Compound, Space group, Case, Theory, Remark, Result
Ti2MnPt, "P4/mmm, No. 123", -, r2SCAN, -, unscreened intraband plasma energy 5.34 eV; lowest principal unscreened plasma frequency 4.97 eV; ħω of the lowest plasmon 13.57 eV; plasmonic quality factor −ε_1/ε_2 at 633 nm 0.27; α_s (opaque sample) 37 %; VLT (10 nm film) 34 %
ScZrSeS, "R3m, No. 160", -, r2SCAN, -, interband part of Im ε(ω) at a photon energy of 0.5 eV 43; interband part of Im ε(ω) at a photon energy of 0.75 eV 29; interband part of Im ε(ω) at a photon energy of 1 eV 24; interband part of Im ε(ω) at a photon energy of 1.25 eV 23; interband part of Im ε(ω) at a photon energy of 1.5 eV 20; interband part of Im ε(ω) at a photon energy of 2 eV 17
RhSn2, "I4/mcm, No. 140", -, SG4, -, density of electronic states g(E) within roughly 0.4 eV on either side of the Fermi level 0.388 states/eV per atom
LiInF4, "Pbcn, No. 60", -, r2SCAN, -, ΔE(VB1–VB2) 0.00 eV
HfZnAl4, "Cmmm, No. 65", -, r2SCAN, -, interband part of Im ε(ω) at a photon energy of 0.5 eV 54; interband part of Im ε(ω) at a photon energy of 0.75 eV 50; interband part of Im ε(ω) at a photon energy of 1 eV 40; interband part of Im ε(ω) at a photon energy of 1.25 eV 39; interband part of Im ε(ω) at a photon energy of 1.5 eV 46; interband part of Im ε(ω) at a photon energy of 2 eV 42
Cc Cu2SiSe3(010) on P-62m NaO(10-10), -, -, r²SCAN+rVV10, -, W_sep 1.47 J/m^2; closest atomic contact across the interface 1.59 angstrom; dipole-induced potential shift at the interface 1.48 eV
Ca4Mg3Zn, "P4/mmm, No. 123", -, r2SCAN, -, principal EFG component V_zz at the Zn site -0.11 ×10²¹ V/m²; η of the EFG at Zn 0.00; magnitude of the Zn quadrupole coupling constant 0.313 MHz; Zn NQR frequency ν_NQR (highest line) 0.094 MHz
InAl2Sb3, "Cc, No. 9", conduction-band electrons, HSE06+SOC, -, maximum S²σ/τ at 300 K 20 ×10¹⁰ W/(m K² s); maximum S²σ/τ at 600 K 65 ×10¹⁰ W/(m K² s); maximum S²σ/τ at 900 K 110 ×10¹⁰ W/(m K² s)
Ti4Ru2Fe4Ir2Zn3Ga, "Fmm2, No. 42", under an applied pressure of 6 GPa, SevenNet-0 (machine-learned potential), -, V/N 13.1 Å³ per atom
CsSbTeO6, "Imma, No. 74", -, r2SCAN, -, cesium 5p occupation number per atom 6.0; mean energy of the filled cesium 5p states measured from the valence band edge -5.50 eV; antimony 5s occupation number per atom 0.6; mean energy of the filled antimony 5s states measured from the valence band edge -8.29 eV; antimony 5p occupation number per atom 1.1; mean energy of the filled antimony 5p states measured from the valence band edge -4.91 eV
a-Si2N2O, -, bromine-for-nitrogen substitution (Br_N), HSE06, this method failed its lab check in oxides; a learned potential made the glass, "CTL standard deviation across sites, (+2/0), relative to E_VBM 0.82 eV"
Rb2LiNp2S6, "C2/m, No. 12", -, r²SCAN+rVV10, -, m_e* 4.10 m_0